crystal  space group  functional  result
Mo2Ga2C  P63/mmc  r2SCAN  per-atom electron population of the occupied C(2p) states 3.1; carbon 2p band centre (filled states only, Fermi level at zero) -5.60 eV
NbPd8Cu2  C2/m  r2SCAN  per-atom electron population of the occupied Nb(4d) states 3.8; niobium 4d band centre (filled states only, Fermi level at zero) -3.43 eV; per-atom electron population of the occupied Pd(4d) states 9.3; palladium 4d band centre (filled states only, Fermi level at zero) -2.95 eV; per-atom electron population of the occupied Cu(3d) states 9.8; copper 3d band centre (filled states only, Fermi level at zero) -2.24 eV
Y₂Ir₄ZnGa₃  P-4m2  r2SCAN  per-atom electron population of the occupied Ga(4s) states 1.2; gallium 4s band centre (filled states only, Fermi level at zero) -7.36 eV; per-atom electron population of the occupied Ga(4p) states 2.3; gallium 4p band centre (filled states only, Fermi level at zero) -3.56 eV
SrBe(OH)4  I41/acd  r2SCAN  per-atom electron population of the occupied O(2p) states 5.1; centroid of the occupied O 2p PDOS (E_VBM = 0) -2.09 eV; per-atom electron population of the occupied H(1s) states 0.3; centroid of the occupied H 1s PDOS (E_VBM = 0) -5.15 eV
MnNi₅  Cmmm  r2SCAN  per-atom electron population of the occupied Mn(3d) states 5.7; manganese 3d band centre (filled states only, Fermi level at zero) -2.61 eV; per-atom electron population of the occupied Ni(3d) states 8.8; nickel 3d band centre (filled states only, Fermi level at zero) -2.22 eV
C₁₁H₂₀N₂O  P2₁  r²SCAN+rVV10  per-atom electron population of the occupied N(2p) states 3.4; centroid of the occupied N 2p PDOS (E_VBM = 0) -4.29 eV
CsSbO₂  C2/c  r2SCAN  per-atom electron population of the occupied Cs(5p) states 5.9; centroid of the occupied Cs 5p PDOS (E_VBM = 0) -7.95 eV; per-atom electron population of the occupied Sb(5s) states 1.4; centroid of the occupied Sb 5s PDOS (E_VBM = 0) -6.66 eV; per-atom electron population of the occupied Sb(5p) states 1.7; centroid of the occupied Sb 5p PDOS (E_VBM = 0) -3.27 eV
Gd₃Ni₂Rh₂Si₄  Immm  r2SCAN  per-atom electron population of the occupied Rh(4d) states 8.4; rhodium 4d band centre (filled states only, Fermi level at zero) -3.30 eV; per-atom electron population of the occupied Si(3p) states 2.9; silicon 3p band centre (filled states only, Fermi level at zero) -3.18 eV
AgZnMn4Se8  F-43m  r2SCAN  per-atom electron population of the occupied Ag(4d) states 9.7; silver 4d band centre (filled states only, Fermi level at zero) -4.28 eV; per-atom electron population of the occupied Zn(3d) states 10; zinc 3d band centre (filled states only, Fermi level at zero) -7.20 eV; per-atom electron population of the occupied Mn(3d) states 5.3; manganese 3d band centre (filled states only, Fermi level at zero) -3.59 eV
Sc₄SiS₂  Cmcm  r2SCAN  per-atom electron population of the occupied Sc(3d) states 2.0; scandium 3d band centre (filled states only, Fermi level at zero) -2.38 eV; per-atom electron population of the occupied Si(3p) states 3.4; silicon 3p band centre (filled states only, Fermi level at zero) -2.29 eV; per-atom electron population of the occupied S(3p) states 4.7; sulfur 3p band centre (filled states only, Fermi level at zero) -5.43 eV
Co7NiP4  Pm  r2SCAN  per-atom electron population of the occupied Co(3d) states 7.9; centroid of the occupied Co 3d PDOS (E_VBM = 0) -2.36 eV; per-atom electron population of the occupied Ni(3d) states 8.8; centroid of the occupied Ni 3d PDOS (E_VBM = 0) -2.17 eV; per-atom electron population of the occupied P(3p) states 3.7; centroid of the occupied P 3p PDOS (E_VBM = 0) -5.87 eV
AgI  P6₃mc  r²SCAN+rVV10  per-atom electron population of the occupied Ag(4d) states 9.9; centroid of the occupied Ag 4d PDOS (E_VBM = 0) -3.23 eV; per-atom electron population of the occupied I(5p) states 5.4; centroid of the occupied I 5p PDOS (E_VBM = 0) -2.25 eV
SrIn₃Ga₂  Immm  r2SCAN  per-atom electron population of the occupied In(5s) states 1.2; indium 5s band centre (filled states only, Fermi level at zero) -5.18 eV; per-atom electron population of the occupied In(5p) states 1.9; indium 5p band centre (filled states only, Fermi level at zero) -3.26 eV; per-atom electron population of the occupied Ga(4s) states 1.2; gallium 4s band centre (filled states only, Fermi level at zero) -6.26 eV
ScRh3Zn2  P-3m1  r2SCAN  per-atom electron population of the occupied Sc(3d) states 1.9; scandium 3d band centre (filled states only, Fermi level at zero) -2.62 eV; per-atom electron population of the occupied Rh(4d) states 8.6; rhodium 4d band centre (filled states only, Fermi level at zero) -2.18 eV; per-atom electron population of the occupied Zn(3d) states 10; zinc 3d band centre (filled states only, Fermi level at zero) -6.82 eV
LaYTeS  R3m  r²SCAN+rVV10  per-atom electron population of the occupied Te(5p) states 4.5; tellurium 5p band centre (filled states only, Fermi level at zero) -3.75 eV; per-atom electron population of the occupied S(3p) states 4.5; sulfur 3p band centre (filled states only, Fermi level at zero) -5.26 eV
CoTeS  P3m1  r²SCAN+rVV10  per-atom electron population of the occupied S(3p) states 4.5; sulfur 3p band centre (filled states only, Fermi level at zero) -3.95 eV
PdAu₆Zn  I4/mmm  r2SCAN  per-atom electron population of the occupied Pd(4d) states 9.5; palladium 4d band centre (filled states only, Fermi level at zero) -2.55 eV; per-atom electron population of the occupied Au(5d) states 9.8; gold 5d band centre (filled states only, Fermi level at zero) -4.37 eV; per-atom electron population of the occupied Zn(3d) states 10; zinc 3d band centre (filled states only, Fermi level at zero) -7.55 eV
Ag₈SiS₆  Pmn2₁  r2SCAN  per-atom electron population of the occupied Ag(4d) states 9.8; centroid of the occupied Ag 4d PDOS (E_VBM = 0) -3.53 eV; per-atom electron population of the occupied Si(3p) states 2.2; per-atom electron population of the occupied S(3p) states 4.8; centroid of the occupied S 3p PDOS (E_VBM = 0) -3.28 eV
Sr₂Pt₄Zn₃Ga  P-4m2  r2SCAN  per-atom electron population of the occupied Pt(5d) states 9.3; platinum 5d band centre (filled states only, Fermi level at zero) -3.23 eV; per-atom electron population of the occupied Zn(3d) states 10; zinc 3d band centre (filled states only, Fermi level at zero) -7.29 eV; per-atom electron population of the occupied Ga(4s) states 1.5; gallium 4s band centre (filled states only, Fermi level at zero) -6.53 eV
Sc5SnBi4  I4/m  r²SCAN+rVV10  per-atom electron population of the occupied Sc(3d) states 1.8; scandium 3d band centre (filled states only, Fermi level at zero) -1.57 eV; per-atom electron population of the occupied Sn(5s) states 1.5; tin 5s band centre (filled states only, Fermi level at zero) -7.01 eV; per-atom electron population of the occupied Sn(5p) states 3.3; tin 5p band centre (filled states only, Fermi level at zero) -1.38 eV
Au2AlBi  R-3m  r2SCAN  per-atom electron population of the occupied Bi(6p) states 3.1; bismuth 6p band centre (filled states only, Fermi level at zero) -3.13 eV
Li₄Y₃BiSe₈  R-3m  r2SCAN  per-atom electron population of the occupied Y(4d) states 1.8; per-atom electron population of the occupied Bi(6s) states 2.0; centroid of the occupied Bi 6s PDOS (E_VBM = 0) -9.76 eV; per-atom electron population of the occupied Bi(6p) states 2.2; per-atom electron population of the occupied Se(4p) states 4.9; centroid of the occupied Se 4p PDOS (E_VBM = 0) -1.82 eV
HgZnS₂  I-42d  r2SCAN  per-atom electron population of the occupied Hg(5d) states 10; centroid of the occupied Hg 5d PDOS (E_VBM = 0) -6.34 eV; per-atom electron population of the occupied Zn(3d) states 10; centroid of the occupied Zn 3d PDOS (E_VBM = 0) -6.28 eV; per-atom electron population of the occupied S(3p) states 5.1; centroid of the occupied S 3p PDOS (E_VBM = 0) -2.66 eV
CdGa₂I₆  R3  r²SCAN+rVV10  per-atom electron population of the occupied Cd(4d) states 10; centroid of the occupied Cd 4d PDOS (E_VBM = 0) -8.32 eV; per-atom electron population of the occupied Ga(4s) states 1.1; centroid of the occupied Ga 4s PDOS (E_VBM = 0) -6.46 eV; per-atom electron population of the occupied Ga(4p) states 1.9; per-atom electron population of the occupied I(5p) states 5.3
MgZrBi₂  P4/mmm  r²SCAN+rVV10  per-atom electron population of the occupied Zr(4d) states 3.3; zirconium 4d band centre (filled states only, Fermi level at zero) -1.67 eV; per-atom electron population of the occupied Bi(6s) states 1.8; bismuth 6s band centre (filled states only, Fermi level at zero) -11.24 eV; per-atom electron population of the occupied Bi(6p) states 3.7; bismuth 6p band centre (filled states only, Fermi level at zero) -3.13 eV
WRu₃Ga₂  P4/mmm  r2SCAN  per-atom electron population of the occupied W(5d) states 4.6; tungsten 5d band centre (filled states only, Fermi level at zero) -3.82 eV; per-atom electron population of the occupied Ru(4d) states 7.4; ruthenium 4d band centre (filled states only, Fermi level at zero) -2.82 eV; per-atom electron population of the occupied Ga(4s) states 1.0; gallium 4s band centre (filled states only, Fermi level at zero) -7.77 eV
Ba₃Pt₇Sn₂  R-3m  r2SCAN  per-atom electron population of the occupied Sn(5p) states 2.8; tin 5p band centre (filled states only, Fermi level at zero) -4.25 eV
SrAg2PbBr6  R-3  r²SCAN+rVV10  per-atom electron population of the occupied Ag(4d) states 9.9; centroid of the occupied Ag 4d PDOS (E_VBM = 0) -2.09 eV; per-atom electron population of the occupied Pb(6s) states 2.0; centroid of the occupied Pb 6s PDOS (E_VBM = 0) -6.80 eV; per-atom electron population of the occupied Pb(6p) states 1.4; per-atom electron population of the occupied Br(4p) states 5.6
Zr2(AsO4)2(SO4)  Cc  r2SCAN  per-atom electron population of the occupied S(3p) states 1.2; centroid of the occupied S 3p PDOS (E_VBM = 0) -6.41 eV; per-atom electron population of the occupied O(2p) states 4.9; centroid of the occupied O 2p PDOS (E_VBM = 0) -2.30 eV
Ni₃Sn₂V(PO₄)₆  R3  r²SCAN+U  per-atom electron population of the occupied Ni(3d) states 8.2; centroid of the occupied Ni 3d PDOS (E_VBM = 0) -2.29 eV; per-atom electron population of the occupied Sn(5s) states 0.7; centroid of the occupied Sn 5s PDOS (E_VBM = 0) -8.68 eV; per-atom electron population of the occupied Sn(5p) states 0.9; centroid of the occupied Sn 5p PDOS (E_VBM = 0) -6.51 eV
Ce₂Cu₂O₂TeSe  P4mm  r2SCAN  per-atom electron population of the occupied Se(4p) states 4.8; centroid of the occupied Se 4p PDOS (E_VBM = 0) -4.63 eV
Y₂SCl₄  C2/c  r2SCAN  per-atom electron population of the occupied Y(4d) states 1.6; per-atom electron population of the occupied S(3p) states 4.8; centroid of the occupied S 3p PDOS (E_VBM = 0) -1.02 eV; per-atom electron population of the occupied Cl(3p) states 5.5; centroid of the occupied Cl 3p PDOS (E_VBM = 0) -2.41 eV